Al4CaIr [Pmma] by DFT (r2SCAN) -> unit cell volume 223.4 Å³, number of atoms in the cell 12
Fe2NiPt [I4/mmm] by DFT (PBE) -> unit cell volume 102.7 Å³, number of formula units Z 2
As6Ga7Sb [R3m] by DFT (r2SCAN) -> cell volume V (hexagonal axes) 992.5 Å³, number of atoms in the cell 42
AgAl6Ga [R-3m] by DFT (r2SCAN) -> unit cell volume (hexagonal axes) 389.3 Å³, number of atoms in the cell 24
ClFGaO3P [P3] by r2SCAN+rVV10 -> volume of the unit cell (7 atoms) 132.2 Å³, volume per atom 18.89 Å³
chalcopyrite AgGaSe2 by hybrid DFT (HSE06) -> unit cell volume 401.2 Å³, number of atoms in the cell 16, volume per atom 25.07 Å³
B4Ca5O14Te [P4/mnc] by DFT (r2SCAN) -> volume of the conventional unit cell 541.9 Å³, number of atoms in the cell 48
NORe3 [P-3m1] by DFT (r2SCAN) -> unit cell volume (20 atoms) 237.0 Å³